compound & symmetry & system & method & static dielectric constant \\
\hline
MgSbSe2I & C2/m & uniaxial strain ∥ [100]: -0.8% & DFT-PBEsol & 28.0 \\